{"compound": "Ba1 Cu4 Si2", "space_group": "Cmmm, #65", "method": "r²SCAN", "formation energy [eV per atom]": -0.18}
{"compound": "Rh1 Sc1 Y1", "space_group": "P-62m, #189", "method": "r²SCAN", "formation energy [eV per atom]": -0.68}
{"compound": "indium(I) chloride", "space_group": "P4/nmm, #129", "expt.": "InCl (cubic, P213): formation enthalpy -186.2 kJ/mol (298 K)", "method": "r2SCAN+rVV10", "formation energy [eV per atom]": -0.98}
{"compound": "In0.125Al0.875N/AlN on AlN(10−10)", "method": "HSE06 with spin–orbit coupling", "electron barrier from the first layer into the second [eV]": 0.790, "calculated first layer's gap [eV]": 4.607, "calculated second layer's gap [eV]": 5.635}
{"compound": "Bi2 Ca1 Hf1", "space_group": "R-3m, #166", "method": "r2SCAN+rVV10", "mean interband ε2 from 800 to 2500 nm": 17}
{"compound": "BaPd5Bi3", "space_group": "Cmcm", "method": "r²SCAN", "states at the Fermi level [per eV per atom]": 0.43}
{"compound": "Nd(HSeO3)(SeO3)·2H2O", "space_group": "P212121, #19", "method": "r2SCAN+rVV10", "remark": "4f levels left out", "energy above hull [meV/atom]": 0.0, "density [g/cm³]": 3.85}
{"compound": "H2 Li1 Mn1 O8 P2", "space_group": "P21212, #18", "method": "r2SCAN+U", "magnetisation [T]": 0.33}
{"compound": "(010) Cu1 F32 Pa4 Tl11 surface", "space_group": "Cm, #8", "method": "r²SCAN", "surface energy [J/m²]": 0.38}
{"compound": "(100) Rh3 Sn1 surface", "space_group": "I4/mmm, #139", "system": "7.9 Å thick layer", "method": "r²SCAN", "work function [eV]": 4.70}
{"compound": "Bi1 Br4 I1", "space_group": "C2/c, #15", "method": "r2SCAN+rVV10 shifted to the HSE06 gap", "onset of direct absorption at 1 per μm [eV]": 3.07, "calculated onset above band gap [eV]": 0.38, "onset of direct absorption at 10 per μm [eV]": 3.66, "direct absorption at 589 nm [per μm]": 0.00, "efficiency of an ideal solar cell 0.5 μm thick by direct absorption [%]": 3.6}
{"compound": "Hf1 Nb1 Se2 Te2", "space_group": "P-3m1, #164", "method": "rVV10", "lowest optical phonon at the zone centre (negative if imaginary) [cm⁻¹]": 22.84}
{"compound": "Nb4Ru", "space_group": "C2/m", "method": "r²SCAN", "plasma frequency [eV]": 5.88, "rms Fermi velocity [×10⁵ m/s]": 5.63, "resistivity times mean free path [×10⁻¹⁶ Ω m²]": 8.71, "lowest plasma frequency [eV]": 5.33, "highest plasma frequency [eV]": 6.37, "resistivity times mean free path along best axis [×10⁻¹⁶ Ω m²]": 7.32}
{"compound": "Co1 Ge2 Ir1 La1", "space_group": "I-4m2, #119", "method": "r²SCAN", "mean Bader charge (La) [e]": 1.58, "mean Bader charge (Co) [e]": -0.04, "mean Bader charge (Ir) [e]": -1.14, "mean Bader charge (Ge) [e]": -0.20}
{"compound": "Al12 Cu1 Mg16", "space_group": "Cm, #8", "method": "r²SCAN", "field gradient Vzz (Cu) [×10²¹ V/m²]": -1.46, "field gradient's asymmetry (Cu)": 0.66, "quadrupole coupling size (Cu) [MHz]": 7.77, "highest NQR line (Cu) [MHz]": 4.16}
{"compound": "Cu0.1Ag0.9GaTe2", "space_group": "I-42d, #122", "system": "random-alloy phase", "method": "HSE06", "calculated band gap [eV]": 1.24}
{"compound": "CuAl2(101) on a trigonal GeO2(10-11) substrate", "method": "r2SCAN+rVV10", "shortest distance across [Å]": 1.75}
{"compound": "Al2 Ga1 Mg1 Sr1", "space_group": "Imm2, #44", "method": "r²SCAN", "quadrupole coupling size (Mg) [MHz]": 5.22, "highest NQR line (Mg) [MHz]": 1.55, "field gradient Vzz (Ga) [×10²¹ V/m²]": 2.16, "field gradient's asymmetry (Ga)": 0.02, "quadrupole coupling size (Ga) [MHz]": 8.93, "highest NQR line (Ga) [MHz]": 4.47}
{"compound": "As1 Ir1 P1", "space_group": "P21/c, #14", "method": "r2SCAN shifted to the HSE06 gap", "calculated onset above band gap [eV]": 0.50, "onset of direct absorption at 10 per μm [eV]": 2.17, "direct absorption at 589 nm [per μm]": 7.0, "efficiency of an ideal solar cell 0.5 μm thick by direct absorption [%]": 17.7}
{"compound": "1T-zirconium ditelluride", "space_group": "P-3m1, #164", "method": "r2SCAN+rVV10", "remark": "doubtful", "density of states within about 0.4 eV of the Fermi level [states/eV per atom]": 0.241}
{"compound": "chalcopyrite silver gallium selenide", "method": "r²SCAN", "rms displacement along one axis at 298 K (Ag) [Å]": 0.182, "rms displacement along one axis at 298 K (Ga) [Å]": 0.115, "rms displacement along one axis at 298 K (Se) [Å]": 0.124}
{"compound": "Bi4 Br2 O9 Po2", "space_group": "P4mm, #99", "method": "HSE06", "calculated least direct gap [eV]": 3.09, "calculated band gap with spin-orbit coupling [eV]": 2.53, "calculated least direct gap with spin-orbit coupling [eV]": 2.88}
{"compound": "α-MgCl2", "space_group": "R-3m", "method": "r2SCAN+rVV10", "nearest neighbours (Mg–Cl) [Å]": 2.50}
{"compound": "B1 F1 N2 Sr2", "space_group": "Pnma, #62", "system": "substitutional Tb on the Sr site (Tb(Sr)), 4c site (0.03, 0.25, 0.16), most favorable growth conditions for this defect", "method": "r2SCAN with HSE06 band edges", "formation energy with Fermi level at valence band top (charge +1) [eV]": -2.03}
{"compound": "As2 S1 Se2", "space_group": "R3m, #160", "system": "conduction electrons", "method": "r2SCAN with spin–orbit coupling", "remark": "The undoped crystal's own electrons and holes change the coefficient by 10 μV/K or more up to 10¹⁹ per cm³ at 900 K, and the second set's often at heavier doping and lower temperature too. Those values hang on the gap, and on giving electrons and holes the same relaxation time. r2SCAN usually makes a gap too narrow. HSE06 gives these bands a gap of 0.97 eV", "highest power factor over relaxation time (with a coefficient of at least 100 microvolt per K, 300 K) [×10¹⁰ W/(m K² s)]": 11}
{"compound": "TiMo3Se2Te6", "space_group": "P3m1", "system": "-2% uniaxial strain along [1-100]", "method": "LAK", "density of states within about 0.4 eV of the Fermi level [states/eV per atom]": 0.246}
{"compound": "Ca1 Nb2 Ru3", "space_group": "P4/mmm, #123", "method": "HSE06", "density of states within about 0.2 eV of the Fermi level [states/eV per atom]": 0.179}
{"compound": "Li2 Na1 S2 Se2 V1", "space_group": "Cmm2, #35", "method": "LDA", "mean electronic relative permittivity": 3.145, "long-wavelength refractive index (mean over directions)": 1.773}
{"compound": "ScZr4N4", "space_group": "I4/m", "method": "r²SCAN", "density [g/cm³]": 6.41, "energy above competing phases [meV/atom]": 44, "cohesive energy [eV/atom]": 6.88, "states at Fermi level [per eV per atom]": 0.37}
{"compound": "V2(PO4)(P2O7)", "space_group": "P-1", "method": "r2SCAN+U", "bulk over shear modulus": 1.72, "longitudinal sound speed [km/s]": 7.03, "transverse sound speed [km/s]": 4.02, "mean sound speed [km/s]": 4.47, "Debye temperature [K]": 576, "minimum lattice thermal conductivity [W/(m K)]": 1.6}
{"compound": "TlEu(CO3)2", "space_group": "C2/c", "method": "r2SCAN shifted to the HSE06 gap", "refractive index at long wavelengths": 1.90, "electronic permittivity": 3.60, "refractive index at 589 nm": 2.22, "birefringence at long wavelengths": 0.212, "birefringence at 589 nm": 0.576, "onset of direct absorption at 1 per μm [eV]": 2.23}
{"compound": "Ge2 O6 Zr1", "space_group": "P-31m, #162", "method": "r²SCAN", "electronic permittivity by r2SCAN": 4.28}